Computed values

Compound & Symmetry & Case & Functional & Bulk modulus [GPa] & lab value \\
\hline
sodium nitrite & Imm2, No. 44 & shear strain of +1.5% between the [010] and [100] directions & GGA-PBEsol & 27 & unstrained NaNO2 (Imm2): bulk modulus 21.9 GPa (single crystal, diamond-anvil single-crystal XRD) \\
Os$_4$GeSi$_3$ & R3, No. 146 & - & r2SCAN+rVV10 & 223 & - \\